Simulation summary

## MoBC in Cmcm
r2SCAN meta-GGA results
net magnetization: 0.00 Bohr magnetons per atom

## Bi2Ge3Te6 in R-3m, holes
r2SCAN + spin-orbit coupling results
remark: The undoped crystal's own electrons and holes change the coefficient by 10 μV/K or more up to 10¹⁸ per cm³ at 300 K, up to 10²⁰ at 600 K and up to 10²⁰ at 900 K, and the second set's often at heavier doping and lower temperature too. Those values hang on the gap, and on giving electrons and holes the same relaxation time. r2SCAN usually makes a gap too narrow. HSE06 gives these bands a gap of 0.19 eV
thermoelectric power at 900 K and a carrier density of 1e+20 cm⁻³: 202 μV/K

## NbMoN in P4/nmm, -2% biaxial strain in the (001) plane
MACE-MPA-0 (machine-learned potential) results
V/N: 12.2 Å³/atom

## FeRhIr₂ in P4/mmm
r2SCAN meta-GGA results
D(E_F) with spin-orbit interaction: 0.91 per eV per atom
cohesive energy E_c including the spin-orbit interaction: 5.74 eV per atom

## PdCrSe₃ in P2/m
r2SCAN+rVV10 results
net magnetization: 0.60 Bohr magnetons per atom

## Y₄U₂O₁₁ in C2
r2SCAN+U results
enthalpy of formation: -3.80 eV per atom

## Mg4TeSe3 in R3m
r2SCAN+rVV10 results
c_v at 298 K: 0.399 J/g·K

## RbTlGeI₄ in I4mm
r2SCAN+rVV10 results
electric field gradient (EFG) V_zz at germanium nuclei: 1.12 ×10²¹ V/m²
Ge-site field-gradient asymmetry parameter: 0.00
modulus of the germanium nuclear quadrupole coupling e²Qq/h: 5.31 MHz
highest-frequency Ge NQR line: 0.884 MHz

## Zn₃SeTe₂ in P3m1
GGA-PBEsol results
remark: without LO-TO splitting
top zone-centre optical mode: 217 cm^-1

## TiNb₂Sn in P4/mmm
r2SCAN meta-GGA results
V/N: 18.3 Å³/atom

## CdZn2S2Se in C222
r2SCAN meta-GGA results
V/N: 20.2 Å³/atom

## V₂O₅ (vanadium(V) oxide) in P2₁/c
HSE06 hybrid DFT results
calculated bandgap energy: 3.11 eV
expt.: V2O5 (Pmmn): band gap 2.23 eV

## SrTiGe₂O₇ in C2
r2SCAN meta-GGA results
remark: signs depend on the cell's orientation
SHG coefficient d14: -2.96 pm/V
SHG coefficient d23: 2.87 pm/V
SHG coefficient d22: -0.83 pm/V
SHG coefficient d16: -0.23 pm/V

## NiFe(PO₄)₂ in R3
r2SCAN+U results
enthalpy of formation: -1.97 eV per atom

## BeZnSi2As4 in I-4, C on As's site
DD-RSH-CAM results
(0/-) thermodynamic transition level above the valence band edge: 0.05 eV
(0/-) thermodynamic transition level below the conduction band edge: 1.71 eV

## Ti₃Fe₂In in P4/mmm
r2SCAN meta-GGA results
electric field gradient (EFG) V_zz at iron nuclei: 0.99 ×10²¹ V/m²
Fe-site field-gradient asymmetry parameter: 0.00
electric field gradient (EFG) V_zz at indium nuclei: -4.34 ×10²¹ V/m²
In-site field-gradient asymmetry parameter: 0.00
modulus of the indium nuclear quadrupole coupling e²Qq/h: 81.0 MHz
highest-frequency In NQR line: 13.5 MHz

## Cu₂ScAlSe₄ in I4̄2m
GGA-PBEsol results
electron band mass: 0.93 m0

## Rh2O3(II)-type iron(III) oxide, -1.5% biaxial strain in the (100) plane
GGA-PBEsol results
net magnetization: 0.40 Bohr magnetons per atom
expt.: unstrained Fe2O3 (γ, defect spinel, Fd-3m): saturation moment per atom 0.5 μB

## Ti₁₀O₁₃ in C2/m, (010)-oriented surface, on: cation
r2SCAN+U results
CO adsorption energy (ΔE_ads) at a cationic metal or metalloid center: -1.48 eV
H₂O adsorption energy (ΔE_ads) at a cationic metal or metalloid center: -0.83 eV
relative energy of adsorption ΔE_ad(CO) − ΔE_ad(H₂O) at a surface metal or metalloid ion: -0.65 eV

## NbPt₂Se₃ in P2₁/m
r2SCAN+rVV10 results
CIE 1976 lightness: 71
colour parameter a*: -4
CIE b*: 0.00
C*: 4

## NaAcRuH6 in P3m1
r2SCAN meta-GGA results
electron DOS effective mass: 1.1 m0
effective DOS N_c (T = 300 K): 2.9e+19 cm⁻³
E_CB2 − E_CB1: 1.73 eV
m_h: 5.2 m0
m*_DOS,h: 13 m0
valence band effective density of states N_v at 300 K: 1.2e+21 cm⁻³

## RhAgP₂O₈ in C2/m, +3% biaxial strain in the (001) plane
MACE-MPA-0 (machine-learned potential) results
E_strain: 9.574 meV atom⁻¹
average in-plane normal stress (+ tensile, − compressive): 3.792 GPa

## chalcopyrite-type CuPN₂ (101)/PbFCl-type LaSF (001)
r2SCAN+rVV10 results
work of separation per unit area: 1.11 J/m^2
shortest nearest-neighbour distance across the interface: 2.17 Å
interface dipole Δ: -0.32 eV

## BeCd₂Hg₂Te₅ in P1
r2SCAN meta-GGA results
electron band mass: 0.08 m0